Rb$_{2}$NaPuCl$_{6}$ (P2$_{1}$/c) by r2SCAN+U => mean Bader basin volume V$_{Bader}$ of Rb 29.2 Å^3, mean Bader basin volume V$_{Bader}$ of Na 9.2 Å^3, mean Bader basin volume V$_{Bader}$ of Pu 20.2 Å^3, mean Bader basin volume V$_{Bader}$ of Cl 36.3 Å^3